PBEsol predicts that Eu4Ir in I41/amd has a majority-spin plasma energy of 1.1 eV, a density of states at the Fermi energy in the majority spin channel of 0.87 per eV per atom, a majority-spin electron–phonon coupling constant λ of 0.29, a transport EPC parameter in the majority spin channel of 0.30, an ωp for minority-spin electrons of 1.4 eV and a density of states at the Fermi energy in the minority spin channel of 0.22 per eV per atom.
r2SCAN+rVV10 gives triclinic CoEr6Br10 in P-1 (at 300 K) a median free path ℓ of the phonons that carry heat of 26 nm, a median group velocity vg of the heat carriers of 1.5 km/s and a median phonon scattering time for heat-carrying modes of 16 ps.
r²SCAN gives rhombohedral SnNaS2(21-34) surface in R-3m (SnNaS2 termination above SnNaS2) a work function φ of 4.18 eV.
r2SCAN with hybrid band edges predicts that the interface between a-Hf0.9La0.1O1.95 and Si3Ge (remark: a learned potential made the glass; this method failed its lab check) has a conduction band offset ΔEc (positive if lower in the semiconductor) of 1.855 eV and a valence band offset ΔEv (positive if lower in the insulator) of 3.307 eV.
GW (G₀W₀@r2SCAN) predicts that SrMg2Ga2N4 in Cm has a calculated energy band gap of 3.33 eV.
r²SCAN gives monoclinic AlMg11Y in C2/m a principal component of the electric field gradient at the yttrium site of 2.06 ×10²¹ V/m², an EFG asymmetry parameter η at the Y site of 0.74, a principal component of the electric field gradient at the aluminum site of -0.95 ×10²¹ V/m², an EFG asymmetry parameter η at the Al site of 0.29, an Al NQCC (absolute value) of 3.35 MHz and a highest pure quadrupole resonance frequency of aluminum of 0.990 MHz.
r²SCAN predicts that a film of YPt2 on Ge(111) has a specific interface energy γi of 0.48 J/m^2.
r2SCAN+U predicts that monoclinic PuCaGe2O7 in C2 has an average QTAIM charge of Ca of 1.65 e, an average QTAIM charge of Pu of 2.57 e, an average QTAIM charge of Ge of 2.50 e and an average QTAIM charge of O of -1.32 e.
r²SCAN gives orthorhombic MgAl3SiO9B in Pnma a dNN(B–O) of 1.34 angstrom, a dNN(Si–O) of 1.62 angstrom, a dNN(Al–O) of 1.80 angstrom and a dNN(Mg–O) of 1.95 angstrom.
r²SCAN predicts that a film of Y5Ge3 on GaSb(001) has a specific interface energy γi of -0.35 J/m^2.
HSE06 gives tetragonal Co2CaAsP in I4mm a max. abs. magnetic moment per Co atom (within atomic spheres) of 1.24 μ_B.
r²SCAN gives BaCd2(PO4)2 in R-3 an incompressibility of 70 GPa.
r²SCAN predicts that triclinic RhNi2Te4 in P-1 has a N(EF) with SOC of 0.45 per eV per atom.
r²SCAN predicts that monoclinic TaAm3O6 in P2_1/c has a calculated lowest direct bandgap of 0.22 eV and a calculated E_gap with SO coupling of 0.00 eV.
r²SCAN gives tetragonal ZnCuSrGe2 in I-4m2 a Sr 4d partial density of states at the Fermi level per eV per Sr atom of 0.21, a Cu 3d partial density of states at the Fermi level per eV per Cu atom of 0.11, a Zn 3d partial density of states at the Fermi level per eV per Zn atom of 0.011, a Ge 4s partial density of states at the Fermi level per eV per Ge atom of 0.020 and a Ge 4p partial density of states at the Fermi level per eV per Ge atom of 0.31.
r²SCAN predicts that orthorhombic W2ZrB4 in Immm has a principal component of the electric field gradient at the zirconium site of -1.44 ×10²¹ V/m², an EFG asymmetry parameter η at the Zr site of 0.95, a Zr NQCC (absolute value) of 6.11 MHz, a highest pure quadrupole resonance frequency of zirconium of 1.63 MHz, a principal component of the electric field gradient at the tungsten site of -12.2 ×10²¹ V/m² and an EFG asymmetry parameter η at the W site of 0.75.
r2SCAN with hybrid band edges gives amorphous Ba0.6Al0.4O1.2 on GaN (remark: a learned potential made the glass) a valence band offset ΔEv (positive if lower in the insulator) of 0.408 eV.
HSE06 gives triclinic SnSbF5 in P1 a calculated energy band gap of 4.90 eV.
rVV10 predicts that CsHI2 in C2/c has a calculated direct gap Eg,dir of 3.678 eV.
PET-OMat-S (machine-learned potential) predicts that tetragonal CuIr2Ag in P4/mmm has an average volume per atom of 14.7 Å³ per atom.
PBEsol gives the point defect Ga_Zn in monoclinic ZnCa5O6 in C2/m (1 in 4) a ΔE_sub of 0.90 eV.
r2SCAN+rVV10 gives triclinic C13H15NO6 in P-1 a m*_DOS (electrons) of 9.1 m_e, an effective conduction band density of states (300 K) of 6.9e+20 cm^-3, a gap to the next-higher conduction band of 0.18 eV, an effective mass of holes of 6.0 m_e, a hole density-of-states effective mass of 9.1 m_e and a valence band effective density of states Nv at 300 K of 6.9e+20 cm^-3.
r2SCAN+rVV10 gives bilayer KF(H2O)2 (remark: this method failed a lab check: normal stiffness) a normal stiffness per unit area of 104.3 GPa/nm.
r2SCAN+rVV10 predicts that tetragonal SnSrTe2 in P4/mmm has a me* of 0.17 m_e.
r2SCAN+rVV10 gives the rhombohedral LaAlO3(0001)/tetragonal MgF2(101) interface a work of separation W_sep of 1.32 J/m^2, a shortest film–substrate distance of 1.90 angstrom and a dipole potential step across the interface of -0.63 eV.
r2SCAN shifted to the HSE06 gap gives triclinic BiEuBa2O6 in P-1 an absorption threshold for vertical transitions at α = 1 μm⁻¹ of 3.62 eV, a calculated onset energy in excess of the band gap Eg of 0.22 eV, an absorption threshold for vertical transitions at α = 10 μm⁻¹ of 5.12 eV, a direct contribution to the absorption coefficient at 589 nm of 0.00 per μm and an ideal solar conversion efficiency of a 0.5 micron thick PV cell without phonon-assisted absorption of 0.8 %.
HSE06 + spin-orbit coupling predicts that p-type transport in cubic RuVAs in F-43m has a thermoelectric power (TEP) at 600 K with doping of 1e+18 per cubic centimetre of 712 μV K⁻¹, a thermoelectric power (TEP) at 600 K with doping of 1e+19 per cubic centimetre of 514 μV K⁻¹, a thermoelectric power (TEP) at 600 K with doping of 1e+20 per cubic centimetre of 318 μV K⁻¹ and a thermoelectric power (TEP) at 600 K with doping of 1e+21 per cubic centimetre of 140 μV K⁻¹.
r2SCAN+rVV10 predicts that Sn2Se2S in Cmc21 has an unscreened Drude ħω_p of 4.02 eV, a smallest principal value of unscreened ħω_p of 2.66 eV, a lowest plasmon energy of 17.16 eV, a solar-weighted absorptance of an optically thick sample of 54 %, a visible light transmission (VLT) through a 10 nm film of 37 % and an energy width ΔE of the hyperbolic window of 0.59 eV.
r²SCAN predicts that tetragonal In3Ni12Fe in P4/mmm has a principal component of the electric field gradient at the iron site of 0.04 ×10²¹ V/m² and an EFG asymmetry parameter η at the Fe site of 0.00.
r²SCAN predicts that Sc7NCl12 in R-3 has a Pugh's ratio B/G of 1.32, a longitudinal sound velocity vL of 4.81 km/s, a sound velocity vT (shear mode) of 2.96 km/s, a Debye sound velocity vD of 3.26 km/s, a Debye characteristic temperature of 350 K and a minimum lattice thermal conductivity of 0.78 W/(m·K).
r2SCAN with HSE06 band edges predicts that the point defect Zr_Y in tetragonal Y2Ba3O6 in I4/mmm has an unpaired-spin count for q = +1 of 0.00 and an unpaired-spin count for q = 0 of 1.
GW (G₀W₀@r2SCAN) predicts that monoclinic TaCsS4 in P2_1 has a calculated energy band gap of 2.86 eV.